{"formula": "Nd2Cu2Cd", "sg": "Cmmm, no. 65", "xc": "PBEsol+SOC", "density of states within about 0.2 eV of the Fermi level [states/eV per atom]": 2.573, "largest spin moment on one atom [μB]": 3.127, "largest orbital moment on one atom, in size [μB]": 2.213}
{"formula": "GaB2As3", "sg": "P3m1, no. 156", "case": "at the lattice parameters of GaB2P3", "xc": "PBEsol", "density of states within about 0.2 eV of the Fermi level [states/eV per atom]": 0.137}
{"formula": "TiAl3-type VPd3", "case": "+2% equibiaxial strain in (001)", "xc": "HSE06", "remark": "doubtful: the cells may be in different spin or electronic states, so their differences needn't come from the stated change", "density of states within about 0.2 eV of the Fermi level [states/eV per atom]": 0.371, "spin polarisation near the Fermi level [%]": -17.11, "largest spin moment on one atom [μB]": 2.317, "energy relative to the unstrained cell [meV/atom]": -79.33, "mean in-plane stress, positive in tension [GPa]": 0.615}
{"formula": "Zn2InSb2", "sg": "Fmm2, no. 42", "xc": "HSE06", "density of states within about 0.2 eV of the Fermi level [states/eV per atom]": 0.228}
{"formula": "Sc3GeSe2", "sg": "Immm, no. 71", "case": "uniaxial strain ∥ [100]: -3%", "xc": "LDA", "density of states within about 0.2 eV of the Fermi level [states/eV per atom]": 0.361, "energy relative to the unstrained cell [meV/atom]": 7.050, "uniaxial stress, positive in tension [GPa]": -3.778}
{"formula": "FeRhPdGa", "sg": "F-43m", "xc": "LDA (VWN)", "density of states within about 0.2 eV of the Fermi level [states/eV per atom]": 1.108, "mean Fermi velocity [10⁵ m/s]": 2.139, "spin polarisation near the Fermi level [%]": -70.00, "largest spin moment on one atom [μB]": 2.996}
{"formula": "MoRh8", "sg": "I4/mmm", "case": "-2% biaxial strain in the (001) plane", "xc": "WC", "density of states within about 0.2 eV of the Fermi level [states/eV per atom]": 1.017}
{"formula": "La3PtTe2(100)", "sg": "I4/mmm, no. 139", "case": "d_slab = 6.7 Å", "xc": "HSE06", "density of states within about 0.2 eV of the Fermi level [states/eV per atom]": 0.498}
{"formula": "Zr3C", "case": "(11-20) film, about 8 Å thick", "xc": "r2SCAN", "density of states within about 0.2 eV of the Fermi level [states/eV per atom]": 0.948}
{"formula": "Al4N2AsSb", "sg": "P-4m2, no. 115", "xc": "PBEsol", "density of states within about 0.2 eV of the Fermi level [states/eV per atom]": 0.283}
{"formula": "ZnAu2Al", "sg": "P4/mmm, no. 123", "xc": "HSE06", "density of states within about 0.2 eV of the Fermi level [states/eV per atom]": 0.195, "mean Fermi velocity [10⁵ m/s]": 13.76, "shear modulus (Hill average) [GPa]": 23.22, "Young's modulus (Hill average) [GPa]": 65.75, "elastic constant C11 [GPa]": 184.1, "elastic constant C12 [GPa]": 81.02}
{"formula": "LaNiRuIn2", "sg": "P4/nmm", "xc": "r2SCAN", "density of states within about 0.2 eV of the Fermi level [states/eV per atom]": 0.467}